{"compound": "YTa2Ga4", "space_group": "I4/mmm", "method": "DFT-PBEsol", "cell volume V [Å³]": 244.4, "number of formula units Z": 2}
{"compound": "Ba3Ca2Nb4O15", "space_group": "P3m1, No. 156", "method": "SevenNet-0+D3(BJ) (machine-learned potential)", "unit cell volume [Å³]": 338.0, "number of formula units Z": 1, "volume per atom [Å³]": 14.08}
{"compound": "LiTi6C5O2", "space_group": "R3m, No. 160", "method": "DFT-r2SCAN", "cell volume (hexagonal axes, Z = 3) [Å³]": 423.4, "volume per atom [Å³]": 10.08}
{"compound": "Pd7Cu2", "space_group": "C2/m, No. 12", "method": "optPBE-vdW", "volume of the unit cell (18 atoms) [Å³]": 266.6, "volume per atom [Å³]": 14.81}
{"compound": "Be31ZnC16", "space_group": "I-43m, No. 217", "method": "DFT-r2SCAN", "cell volume (Z = 2) [Å³]": 661.4}
{"compound": "sulfur trioxide", "space_group": "P21/c, No. 14", "method": "PET-OMat-S+D3(BJ) (machine-learned potential)", "volume of the unit cell (Z = 4) [Å³]": 216.2}
{"compound": "Hf2AlC", "space_group": "R-3m, No. 166", "method": "DFT-r2SCAN", "unit cell volume (hexagonal axes) [Å³]": 198.2, "number of atoms in the cell": 12, "volume per atom [Å³]": 16.52}
{"compound": "Y5ScNi2Zn4", "space_group": "C2/m, No. 12", "method": "DFT-PBEsol", "unit cell volume [Å³]": 480.7, "number of atoms in the cell": 24}
{"compound": "bismuth antimonide", "space_group": "Pm-3m, No. 221", "method": "DFT-PBEsol", "cell volume V (2 atoms) [Å³]": 56.22, "volume per atom [Å³]": 28.11}
{"compound": "CoPd7Se8", "space_group": "P-4, No. 81", "method": "DFT-r2SCAN", "conventional cell volume (16 atoms) [Å³]": 316.3, "volume per atom [Å³]": 19.77}
{"compound": "Cd2(HCO2)3(OH)", "space_group": "P1", "method": "DFT-r2SCAN", "unit cell volume (16 atoms) [Å³]": 187.0}
{"compound": "CaAgO2", "space_group": "Cmce", "method": "DFT-r2SCAN", "conventional cell volume [Å³]": 429.1, "number of formula units Z": 8}
{"compound": "CoRh2", "space_group": "Pnma, No. 62", "method": "DFT-r2SCAN", "unit cell volume (12 atoms) [Å³]": 156.4, "volume per atom [Å³]": 13.03}
{"compound": "Fr2TaI6", "space_group": "I4/mmm, No. 139", "method": "r²SCAN+rVV10", "cell volume V (Z = 2) [Å³]": 774.7}
{"compound": "Zr3Ti3GeSi2", "space_group": "P-62m, No. 189", "method": "DFT-PBEsol", "volume of the conventional unit cell (Z = 1) [Å³]": 155.9, "volume per atom [Å³]": 17.33}
{"compound": "KNi2Ge2", "space_group": "I4/mmm, No. 139", "method": "DFT-r2SCAN", "unit-cell volume [Å³]": 202.3, "number of atoms in the cell": 10}